compound  symmetry  theory  peak p-type ZT at 600 K with the lattice thermal conductivity scaled from 300 K
SrSbO2Cl  Cmcm  derived from AMSET without the carriers' screening of phonons (r2SCAN's bands fitted to HSE06's, with spin-orbit coupling), and from the phonons' Boltzmann equation (r2SCAN+rVV10)  0.057